{"compound": "HgSbI3", "space_group": "R-3", "method": "r²SCAN+rVV10", "Hg 5d electron count per atom (filled states)": 10, "Hg 5d-band center vs. VBM (occupied states) [eV]": -4.94, "Sb 5s electron count per atom (filled states)": 2.0, "Sb 5s-band center vs. VBM (occupied states) [eV]": -8.79, "Sb 5p electron count per atom (filled states)": 2.4, "I 5p electron count per atom (filled states)": 5.2}
{"compound": "ordered Ge0.5Si0.5O2", "space_group": "P3121, No. 152", "system": "(01-11) slab, outermost layer a half-occupied layer of GeO2, subsurface GeO2 and Si, from the bulk band edges", "method": "r²SCAN", "E_vac − E_CBM [eV]": 3.03}
{"compound": "Cs2BeAlTiO4(AsO4)", "space_group": "Pc", "method": "HSE", "magnetization M [μB per atom]": 0.00}
{"compound": "ε-InSe", "space_group": "P-6m2, No. 187", "system": "substitutional Be on the Se site (Be_Se) (site 2 of 2), 1/16 substitution", "method": "r²SCAN+D3(BJ)", "remark": "doubtful", "ΔE_sub [eV]": 4.35}
{"compound": "K2HfCl6", "space_group": "P21/c, No. 14", "method": "r²SCAN+rVV10", "hull distance [meV/atom]": 0.0, "E_coh [eV atom⁻¹]": 4.15, "density ρ [g/cm³]": 3.17, "formation enthalpy with spin-orbit coupling [eV atom⁻¹]": -2.323, "experiment": "K2HfCl6 (Fm-3m): formation enthalpy -1957 kJ/mol (298 K)"}
{"compound": "amorphous Hf46La39Zr15 oxide", "method": "r²SCAN+rVV10", "remark": "a learned potential made the glass", "density ρ [g/cm³]": 7.53}
{"compound": "YCoAl4", "space_group": "Cmcm, No. 63", "method": "PBEsol+SOC", "DOS near EF (about ±0.4 eV) [states/eV per atom]": 0.390}
{"compound": "Bi2NiCoO6", "space_group": "P21/c, No. 14", "method": "r²SCAN+U", "Co 3d electron count per atom (filled states)": 7.1, "DOS-weighted average of E − EF over occupied Co 3d states [eV]": -2.99, "O 2p electron count per atom (filled states)": 5.0, "DOS-weighted average of E − EF over occupied O 2p states [eV]": -3.43}